Within r²SCAN, LiBa4AsSe3 [P3m1] is found to have a total spin moment of 0.00 μB/formula unit. V5Se8 [C2/m] was studied in r²SCAN, where its magnetic moment per formula unit equals 9.00 μB. V5GeB2 [I4/mcm] was studied in r²SCAN, where its magnetic moment equals 0.00 μB/formula unit. BaSr3Sb4Se8F4 [P1, triclinic] was studied in r2SCAN+rVV10, where its net magnetic moment equals 0.00 μB/formula unit. rock-salt cobalt(II) oxide was studied in r2SCAN+rVV10 (remark: not the ground state), where its net moment equals 3.00 μB/formula unit. Within r2SCAN+rVV10, CdZnO2 [I-42d] is found to have a total magnetic moment of 0.00 μB per formula unit. Within DFT-LDA, Li6VCl8 [Fm-3m] (remark: other calculations of this phase find no net moment) is found to have a total spin moment per formula unit of 3.0 μB. the hafnium zirconium zinc nitride HfZrZnN [Cmcm, orthorhombic] was studied in r²SCAN, where its total magnetic moment equals 0.00 μB/formula unit. the Ce-Ni-Mg-Al compound CeNiMg3Al [Cmcm, orthorhombic] was studied in HSE (remark: doubtful: it relaxed to a cell whose proportions differ from the given one's by over 8%; another spin order may be lower), where its magnetic moment equals 1.77 μB/formula unit. Within r²SCAN, the calcium beryllium nitride CaBe2N2 [I4/mcm, tetragonal] is found to have a net magnetic moment per formula unit of 0.00 μB. Mg3Mo2Al18 [Fd-3m] was studied in r²SCAN, where its net moment per formula unit equals 0.00 μB. alpha-Sr2VO4 was studied in r2SCAN+rVV10 (remark: other calculations of this phase find no net moment), where its magnetic moment equals 1.00 μB per formula unit. Hf4CoPt [I422] was studied in r²SCAN, where its total spin moment per formula unit equals 0.00 μB. Within r²SCAN, the Ta-Pt compound TaPt2 [Cmcm, orthorhombic] is found to have a net magnetic moment per formula unit of 0.00 μB. the calcium lanthanum iridium oxide CaLa2IrO6 [P21/c, monoclinic] was studied in r²SCAN (remark: the magnetic order is undecided), where its magnetic moment equals 1.0 μB/formula unit. Within r2SCAN0, the magnesium gallium fluoride MgGaF5 [P-1, triclinic] is found to have a net moment per formula unit of 0.00 μB.